Computed values

| Compound | Symmetry | Method | Result |
|---|---|---|---|
| K(H2SeO3)(HSeO3) | P21/c | r2SCAN+rVV10 | exfoliation energy normalised by in-plane area 25.6 meV Å⁻²; exfoliation energy per atom 40 meV atom⁻¹; IE (monolayer) 7.45 eV; electron affinity of an isolated layer 2.40 eV |
| TaHSe2 | R3m | r2SCAN+rVV10 | exfoliation energy normalised by in-plane area 21.2 meV Å⁻²; exfoliation energy per atom 54 meV atom⁻¹; IE (monolayer) 6.46 eV |
| C6H6CdN4O4 | P-1 | r2SCAN+rVV10 | exfoliation energy normalised by in-plane area 17.7 meV Å⁻²; exfoliation energy per atom 30 meV atom⁻¹; interlayer binding energy without relaxation of the isolated layer 32.6 meV Å⁻²; IE (monolayer) 5.98 eV |
| ZnVCl4 | P2/m | r2SCAN+U+rVV10 | exfoliation energy normalised by in-plane area 13.3 meV Å⁻²; exfoliation energy per atom 49 meV atom⁻¹; IE (monolayer) 6.17 eV; electron affinity of an isolated layer 2.95 eV |
| Si4B6O17 | C2 | r2SCAN+rVV10 | exfoliation energy normalised by in-plane area 5.0 meV Å⁻² |
| GdHBr2 | P63/mmc | r2SCAN+rVV10 | exfoliation energy normalised by in-plane area 13.8 meV Å⁻²; exfoliation energy per atom 45 meV atom⁻¹; IE (monolayer) 7.18 eV; electron affinity of an isolated layer 3.61 eV |
| Nb3Mo18Tc4S47 | P3 | r2SCAN+rVV10 | exfoliation energy normalised by in-plane area 24.9 meV Å⁻² |
| SiTe | Cmc21 | r2SCAN+rVV10 | exfoliation energy normalised by in-plane area 19.3 meV Å⁻² |
| In2Sn2S5 | C2/m | r2SCAN+rVV10 | exfoliation energy normalised by in-plane area 20.8 meV Å⁻²; exfoliation energy per atom 61 meV atom⁻¹; interlayer binding energy without relaxation of the isolated layer 26.3 meV Å⁻² |
| Ba4RhP | C2/m | r2SCAN+rVV10 | exfoliation energy normalised by in-plane area 30.3 meV Å⁻²; exfoliation energy per atom 183 meV atom⁻¹; exfoliation energy E_exf referenced to a more stable stacking sequence 30.7 meV Å⁻² |
| FeVSe2 | P21/c | r2SCAN+rVV10 | exfoliation energy normalised by in-plane area 20.3 meV Å⁻²; exfoliation energy per atom 61 meV atom⁻¹; IE (monolayer) 5.07 eV; electron affinity of an isolated layer 4.84 eV; single-layer total magnetization 1 μB per formula unit |
| rhombohedral Sb2Te3 | R-3m | optB86b-vdW | exfoliation energy normalised by in-plane area 24.9 meV Å⁻²; monolayer ionization potential 5.117 eV; isolated-layer net areal moment density m/A 0 μB per nm²; theoretical difference between the minimum direct gap and the fundamental band gap of the freestanding monolayer 0.11 eV; theoretical bandgap difference ΔEg (isolated layer minus bulk crystal) 0.74 eV |
| Be2(AsO4)(OH)·2H2O | P21/c | r2SCAN+rVV10 | exfoliation energy normalised by in-plane area 50.0 meV Å⁻²; exfoliation energy per atom 83 meV atom⁻¹; interlayer binding energy without relaxation of the isolated layer 90.5 meV Å⁻²; IE (monolayer) 6.88 eV |
| Tl4LaF7 | C2/m | r2SCAN+rVV10 | exfoliation energy normalised by in-plane area 18.8 meV Å⁻²; exfoliation energy per atom 61 meV atom⁻¹; interlayer binding energy without relaxation of the isolated layer 40.9 meV Å⁻² |
| SnV2Br6 | C2/m | r2SCAN+U+rVV10 | exfoliation energy normalised by in-plane area 11.5 meV Å⁻²; exfoliation energy per atom 52 meV atom⁻¹; exfoliation energy E_exf referenced to a more stable stacking sequence 12.7 meV Å⁻² |
| Bi3AuSe2 | P-3m1 | r2SCAN+rVV10 | exfoliation energy normalised by in-plane area 43.1 meV Å⁻² |